Al5Se8 (space group F-43m)
functional: DFT-r2SCAN
cell volume (52 atoms): 1139 Å³
volume per atom: 21.91 Å³

Ta2CoAl8 (space group P4/mmm)
functional: DFT-r2SCAN
conventional cell volume: 168.6 Å³
number of atoms in the cell: 11

CsNa5As2 (space group P3m1)
functional: DFT-r2SCAN
volume of the unit cell: 245.0 Å³
number of formula units Z: 1

Os2TiAl (space group P63/mmc)
functional: DFT-r2SCAN
unit cell volume: 125.1 Å³
number of formula units Z: 2

UPd2Ga3 (space group P6/mmm)
functional: DFT-r2SCAN
volume of the unit cell (6 atoms): 105.7 Å³
volume per atom: 17.62 Å³

Yb4ZrN4 (space group C2/m)
functional: DFT-r2SCAN
volume of the conventional unit cell: 275.2 Å³
number of atoms in the cell: 18

NaScO2 (space group P63/mmc)
functional: BEEF-vdW
unit-cell volume (Z = 2): 97.57 Å³
volume per atom: 12.20 Å³

LaCoGe2 (space group R-3m)
functional: DFT-r2SCAN
volume of the conventional unit cell (hexagonal axes, 12 atoms): 231.7 Å³

CaBaHfZrO6 (space group Pm)
functional: DFT-PBEsol
volume of the conventional unit cell: 139.0 Å³
number of formula units Z: 1

PbAl (space group R-3m)
functional: PET-OMat-S (machine-learned potential)
volume of the unit cell (hexagonal axes): 154.9 Å³
number of formula units Z: 3

InGaN2 (space group R-3m)
functional: PW91
unit cell volume (hexagonal axes): 136.0 Å³
number of formula units Z: 3

TaMoCo2 (space group Cmmm)
functional: AM05
cell volume V (Z = 2): 103.9 Å³

WCu5 (space group P6322)
functional: DFT-PBE
unit cell volume (12 atoms): 153.5 Å³

AgNi4O5 (space group C2/m)
functional: DFT-r2SCAN
unit cell volume: 193.2 Å³
number of formula units Z: 2
volume per atom: 9.660 Å³

BaLi4GeSi2 (space group P4/mmm)
functional: DFT-PBEsol
cell volume: 169.8 Å³
number of atoms in the cell: 8
volume per atom: 21.22 Å³

Co2O(AsO4) (space group C2/c)
functional: r2SCAN+U
unit cell volume (32 atoms): 372.2 Å³

Cu2MnZrTe4 (space group Fmm2)
functional: DFT-HSE06
cell volume V (32 atoms): 963.2 Å³
volume per atom: 30.10 Å³

TaNi2Si2 (space group I4/mmm)
functional: DFT (LDA)
unit cell volume (Z = 2): 123.7 Å³

Mg5SiP2 (space group P63/mmc)
functional: r2SCAN+rVV10
volume of the unit cell: 337.3 Å³
number of formula units Z: 2
volume per atom: 21.08 Å³

B2 YTl
functional: r2SCAN+rVV10
unit cell volume: 53.49 Å³
number of atoms in the cell: 2

KZnErH6 (space group P3m1)
functional: MACE-MPA-0 (machine-learned potential)
remark: not the ground state
unit cell volume: 90.76 Å³
number of formula units Z: 1

CoHg5O6 (space group P3m1)
functional: DFT-PBE
cell volume V (12 atoms): 205.2 Å³

VO2 (space group Fm-3m)
functional: DFT-r2SCAN
unit-cell volume: 105.0 Å³
number of atoms in the cell: 12

Co2PdNiP2 (space group P-62m)
functional: SevenNet-l3i5 (machine-learned potential)
cell volume (18 atoms): 214.1 Å³